Computed values

1. manganese indium tin oxide (MnIn₂SnO₆) (R3, rhombohedral): r²SCAN+U constant-volume heat capacity at 50 K 29 J/(mol K), constant-volume heat capacity at 100 K 81 J/(mol K), constant-volume heat capacity at 200 K 158 J/(mol K), constant-volume heat capacity at 298 K 197 J/(mol K), constant-volume heat capacity at 600 K 234 J/(mol K), constant-volume heat capacity at 1000 K 244 J/(mol K)
2. scandium oxyiodide (ScOI) (C2/m, monoclinic): r²SCAN+rVV10 constant-volume heat capacity at 50 K 19.8 J/(mol K), constant-volume heat capacity at 100 K 35.4 J/(mol K), constant-volume heat capacity at 200 K 54.3 J/(mol K), constant-volume heat capacity at 298 K 63.3 J/(mol K), constant-volume heat capacity at 600 K 71.4 J/(mol K), constant-volume heat capacity at 1000 K 73.5 J/(mol K)
3. potassium vanadium selenide (KV₅Se₈) (Cm, monoclinic): r²SCAN constant-volume heat capacity at 50 K 104 J/(mol K), constant-volume heat capacity at 100 K 225 J/(mol K), constant-volume heat capacity at 200 K 308 J/(mol K), constant-volume heat capacity at 298 K 329 J/(mol K), constant-volume heat capacity at 600 K 344 J/(mol K), constant-volume heat capacity at 1000 K 347 J/(mol K)
4. scandium titanium oxide (Sc₂TiO₅) (Pnma, orthorhombic): r²SCAN constant-volume heat capacity at 50 K 16.8 J/(mol K), constant-volume heat capacity at 100 K 54.4 J/(mol K), constant-volume heat capacity at 200 K 116.8 J/(mol K), constant-volume heat capacity at 298 K 150.4 J/(mol K), constant-volume heat capacity at 600 K 184.0 J/(mol K), constant-volume heat capacity at 1000 K 193.6 J/(mol K)
5. Zr5Ga2C3 (R-3m): r²SCAN constant-volume heat capacity at 50 K 44 J/(mol K), constant-volume heat capacity at 100 K 108 J/(mol K), constant-volume heat capacity at 200 K 175 J/(mol K), constant-volume heat capacity at 298 K 207 J/(mol K), constant-volume heat capacity at 600 K 237 J/(mol K), constant-volume heat capacity at 1000 K 245 J/(mol K)
6. ilmenite-type manganese metastannate (MnSnO3) (R-3, rhombohedral): r²SCAN+U constant-volume heat capacity at 50 K 13.5 J/(mol K), constant-volume heat capacity at 100 K 39.5 J/(mol K), constant-volume heat capacity at 200 K 78.0 J/(mol K), constant-volume heat capacity at 298 K 97.5 J/(mol K), constant-volume heat capacity at 600 K 116.5 J/(mol K), constant-volume heat capacity at 1000 K 121.5 J/(mol K)
7. TmCrTeO₆ (P-31c, trigonal): r²SCAN+U constant-volume heat capacity at 50 K 21.6 J/(mol K), constant-volume heat capacity at 100 K 58.5 J/(mol K), constant-volume heat capacity at 200 K 122.4 J/(mol K), constant-volume heat capacity at 298 K 162.0 J/(mol K), constant-volume heat capacity at 600 K 205.2 J/(mol K), constant-volume heat capacity at 1000 K 216.9 J/(mol K)
8. palladium telluride (Pd₃Te₂) (Cmcm, orthorhombic): r²SCAN constant-volume heat capacity at 50 K 65.5 J/(mol K), constant-volume heat capacity at 100 K 103.0 J/(mol K), constant-volume heat capacity at 200 K 118.5 J/(mol K), constant-volume heat capacity at 298 K 122.0 J/(mol K), constant-volume heat capacity at 600 K 124.0 J/(mol K), constant-volume heat capacity at 1000 K 124.5 J/(mol K)
9. MnCrGeO₆ (P4₂nm, tetragonal): r²SCAN+U constant-volume heat capacity at 50 K 7.2 J/(mol K), constant-volume heat capacity at 100 K 40.5 J/(mol K), constant-volume heat capacity at 200 K 111.6 J/(mol K), constant-volume heat capacity at 298 K 155.7 J/(mol K), constant-volume heat capacity at 600 K 202.5 J/(mol K), constant-volume heat capacity at 1000 K 216.0 J/(mol K)
10. PdF2 (Pa-3): r²SCAN constant-volume heat capacity at 50 K 12.6 J/(mol K), constant-volume heat capacity at 100 K 33.3 J/(mol K), constant-volume heat capacity at 200 K 57.0 J/(mol K), constant-volume heat capacity at 298 K 65.7 J/(mol K), constant-volume heat capacity at 600 K 72.3 J/(mol K), constant-volume heat capacity at 1000 K 73.8 J/(mol K)
11. calcium lanthanum gold telluride (CaLaAuTe₃) (Cmcm, orthorhombic): r²SCAN+rVV10 constant-volume heat capacity at 50 K 84.0 J/(mol K), constant-volume heat capacity at 100 K 126.0 J/(mol K), constant-volume heat capacity at 200 K 142.8 J/(mol K), constant-volume heat capacity at 298 K 146.4 J/(mol K), constant-volume heat capacity at 600 K 148.8 J/(mol K), constant-volume heat capacity at 1000 K 149.4 J/(mol K)
12. barium platinum titanium oxide (Ba₄PtTi₂O₁₀) (Cmce, orthorhombic): r²SCAN constant-volume heat capacity at 50 K 83 J/(mol K), constant-volume heat capacity at 100 K 173 J/(mol K), constant-volume heat capacity at 200 K 287 J/(mol K), constant-volume heat capacity at 298 K 343 J/(mol K), constant-volume heat capacity at 600 K 400 J/(mol K), constant-volume heat capacity at 1000 K 415 J/(mol K)
13. bismuth magnesium tin oxide (Bi₂MgSnO₆) (R3, rhombohedral): r²SCAN constant-volume heat capacity at 50 K 42 J/(mol K), constant-volume heat capacity at 100 K 91 J/(mol K), constant-volume heat capacity at 200 K 166 J/(mol K), constant-volume heat capacity at 298 K 202 J/(mol K), constant-volume heat capacity at 600 K 235 J/(mol K), constant-volume heat capacity at 1000 K 244 J/(mol K)
14. BiPtSbO6 (P-31c): r²SCAN constant-volume heat capacity at 50 K 34.2 J/(mol K), constant-volume heat capacity at 100 K 73.8 J/(mol K), constant-volume heat capacity at 200 K 134.1 J/(mol K), constant-volume heat capacity at 298 K 170.1 J/(mol K), constant-volume heat capacity at 600 K 207.9 J/(mol K), constant-volume heat capacity at 1000 K 217.8 J/(mol K)
15. silver bismuth tin sulfide (AgBiSnS₃) (P2₁/m, monoclinic): r²SCAN+rVV10 constant-volume heat capacity at 50 K 66.0 J/(mol K), constant-volume heat capacity at 100 K 108.6 J/(mol K), constant-volume heat capacity at 200 K 136.2 J/(mol K), constant-volume heat capacity at 298 K 143.4 J/(mol K), constant-volume heat capacity at 600 K 148.2 J/(mol K), constant-volume heat capacity at 1000 K 148.8 J/(mol K)
16. ErNiGa₂ intermetallic (Cmcm, orthorhombic): r²SCAN constant-volume heat capacity at 50 K 32.0 J/(mol K), constant-volume heat capacity at 100 K 68.4 J/(mol K), constant-volume heat capacity at 200 K 90.0 J/(mol K), constant-volume heat capacity at 298 K 95.2 J/(mol K), constant-volume heat capacity at 600 K 98.4 J/(mol K), constant-volume heat capacity at 1000 K 99.2 J/(mol K)